SevenNet-0+D3(BJ) (machine-learned potential) predicts that ZnKSb (P6$_3$/mmc) has a unit cell volume of 180.7 Å³, a number of atoms in the cell of 6 and a volume per atom of 30.11 Å³.
DFT-r2SCAN predicts that VTa$_4$Ca$_4$CsO$_{16}$ (P2$_1$/c) has a unit cell volume of 691.1 Å³ and a number of atoms in the cell of 52.
HISS gives Ta4Cr3 (P6/mmm) a unit cell volume (7 atoms) of 106.0 Å³ and a volume per atom of 15.14 Å³.
vdW-DF2 predicts that Co$_3$LaBa$_2$O$_7$ (Pmmm) has a unit cell volume (13 atoms) of 193.2 Å³.
r2SCAN+D3(BJ)+SOC gives VInO$_4$ (Pnc2) a unit cell volume (12 atoms) of 135.3 Å³.
DFT (LDA) gives Ru2Ni3Ag (P4/mmm) a unit cell volume of 72.64 Å³, a number of formula units Z of 1 and a volume per atom of 12.11 Å³.
r2SCAN+rVV10 predicts that GeTe$_2$ (I-42d) has a unit cell volume of 406.0 Å³ and a number of atoms in the cell of 12.
r2SCANh gives Ta$_4$Ag$_2$O$_{11}$ (R-3c) a unit cell volume (hexagonal axes) of 1227 Å³, a number of atoms in the cell of 102 and a volume per atom of 12.03 Å³.